DFT results

PET-OMAD-S (machine-learned potential) predicts that CuSnBiTe3 in P21/m has a unit cell volume (12 atoms) of 352.1 Å³.
r2SCAN predicts that the sodium europium platinum boride NaEuPt₆B₂ in P6/mmm, No. 191 has a unit cell volume (10 atoms) of 154.1 Å³.
PET-OMAD-S+D3(BJ) (machine-learned potential) predicts that C₃H₉ClSi in P2₁/m, No. 11 has a unit cell volume of 286.4 Å³ and a number of atoms in the cell of 28.
r2SCAN predicts that the lithium niobium oxide LiNb₈O₉ in Pmmm, No. 47 has a unit cell volume of 221.0 Å³ and a number of formula units Z of 1.
LDA predicts that SiGe in I4̄m2, No. 119 has a unit cell volume (4 atoms) of 65.28 Å³.
r2SCAN predicts that wurtzite CoO in P63mc has a unit cell volume of 46.08 Å³ and a number of formula units Z of 2.
optB86b-vdW predicts that Cu2MnAl Heusler alloy in Fm-3m has a unit cell volume (Z = 4) of 204.5 Å³.
PBEsol gives Mn₄C₂PSe in P6̄m2, No. 187 a unit cell volume (8 atoms) of 84.54 Å³.
LAK gives Au₆InSn intermetallic in P4/mmm, No. 123 a unit cell volume (Z = 1) of 164.4 Å³.
PET-OMat-S+D3(BJ) (machine-learned potential) gives Al₃Ga₃PAs₅ in P3m1, No. 156 a unit cell volume of 268.7 Å³ and a number of formula units Z of 1.
LDA predicts that Ta2O5 in Pmm2 has a unit cell volume of 168.4 Å³, a number of atoms in the cell of 14 and a volume per atom of 12.03 Å³.
HSE06 gives W₄Ta₂C₃N₃ in P3m1, No. 156 a unit cell volume of 125.4 Å³ and a number of formula units Z of 1.
PET-OMat-S (machine-learned potential) predicts that the hafnium oxide Hf₆O in P3̄1c, No. 163 has a unit cell volume of 274.2 Å³ and a number of atoms in the cell of 14.
PBEsol predicts that ZnNdAsO in R3̄m, No. 166 has a unit cell volume (hexagonal axes) of 439.2 Å³, a number of formula units Z of 6 and a volume per atom of 18.30 Å³.
CHGNet 0.3.0 (machine-learned potential) predicts that AlInPSb in R3m, No. 160 (remark: doubtful: it relaxed to a cell whose proportions differ from the given one's by over 8%) has a unit cell volume (hexagonal axes) of 317.4 Å³, a number of formula units Z of 3 and a volume per atom of 26.45 Å³.
rev-vdW-DF2 gives CdSn3O4 in P4mm a unit cell volume (16 atoms) of 283.2 Å³ and a volume per atom of 17.70 Å³.